DFT results

With r²SCAN, we obtain for BaCaHf2O6 (P4/mmm) a volume of the conventional unit cell of 140.9 Å³, a number of atoms in the cell of 10 and a volume per atom of 14.09 Å³.
Calculations on Ti2Au2Ga (Cmmm) with r²SCAN yield a volume of the conventional unit cell (10 atoms) of 168.0 Å³ and a volume per atom of 16.80 Å³.
Calculations on NaTi2TaC2O2 (R-3m) with r²SCAN yield a volume of the conventional unit cell (hexagonal axes, 24 atoms) of 255.4 Å³.
With MEAM (force field), we obtain for MnFeCo2Ni6 (Pm) a volume of the conventional unit cell (Z = 1) of 112.1 Å³.
With r²SCAN, we obtain for CuAlMo2Se8 (P2) a volume of the conventional unit cell of 245.7 Å³ and a number of atoms in the cell of 12.
With r2SCAN+rVV10, we obtain for ScGe2As3S (P3m1) a volume of the conventional unit cell of 162.5 Å³, a number of atoms in the cell of 7 and a volume per atom of 23.22 Å³.
Calculations on CdHg3TeSSe2 (Amm2) with GGA-PBEsol yield a volume of the conventional unit cell of 466.5 Å³ and a number of formula units Z of 2.
Calculations on rocksalt YS (Fm-3m) with PET-OMAD-S (machine-learned potential) yield a volume of the conventional unit cell of 162.6 Å³, a number of atoms in the cell of 8 and a volume per atom of 20.32 Å³.
With r²SCAN, we obtain for Ni6Ag2BiSb (Pmm2) a volume of the conventional unit cell (Z = 1) of 154.3 Å³ and a volume per atom of 15.43 Å³.
With r²SCAN, we obtain for In3Al5P6As2 (R3m) a volume of the conventional unit cell (hexagonal axes) of 1104 Å³ and a number of formula units Z of 3.
Calculations on Zr2Pt2SnSi (R3m) with MACE-MPA-0 (machine-learned potential) yield a volume of the conventional unit cell (hexagonal axes, 18 atoms) of 369.5 Å³.
Calculations on TaBO (P-3m1) with r2SCAN+rVV10 yield a volume of the conventional unit cell of 63.84 Å³ and a number of atoms in the cell of 6.
With r²SCAN, we obtain for Zr3Be3Si2B (P-62m) a volume of the conventional unit cell of 122.6 Å³ and a number of atoms in the cell of 9.
With SevenNet-0 (machine-learned potential), we obtain for Mg4PdAg2 (R-3m) a volume of the conventional unit cell (hexagonal axes) of 413.1 Å³ and a number of atoms in the cell of 21.
Calculations on SrCaGa2Si2 (P-6m2) with r²SCAN yield a volume of the conventional unit cell (6 atoms) of 136.3 Å³.
With GGA-PBEsol, we obtain for CoNi2Si6 (P-3m1) a volume of the conventional unit cell of 114.5 Å³, a number of atoms in the cell of 9 and a volume per atom of 12.72 Å³.
Calculations on Na2PtIn (F-43m) with r²SCAN yield a volume of the conventional unit cell of 313.3 Å³ and a number of atoms in the cell of 16.
Calculations on WSe2 (R-3m) with rev-vdW-DF2 yield a volume of the conventional unit cell (hexagonal axes) of 366.2 Å³, a number of atoms in the cell of 18 and a volume per atom of 20.35 Å³.
With SevenNet-0 (machine-learned potential), we obtain for Zr2SiGeO8 (Pmma) a volume of the conventional unit cell of 264.1 Å³ and a number of formula units Z of 2.
With HSE, we obtain for Li4Zn2Te3Se (Fmm2) a volume of the conventional unit cell of 946.8 Å³ and a number of formula units Z of 4.
Calculations on Na2SrPbI6 (R3) with PBEsol+D3 yield a volume of the conventional unit cell (hexagonal axes) of 1162 Å³, a number of atoms in the cell of 30 and a volume per atom of 38.74 Å³.
Calculations on CaPbF4 (R-3m) with LDA yield a volume of the conventional unit cell (hexagonal axes) of 260.1 Å³ and a number of formula units Z of 3.
With PET-OMat-S (machine-learned potential), we obtain for Rh2Cu (I4/mcm) a volume of the conventional unit cell of 165.4 Å³ and a number of atoms in the cell of 12.
Calculations on Nb2OS5 (P-1) with r2SCAN+rVV10 yield a volume of the conventional unit cell (16 atoms) of 292.8 Å³.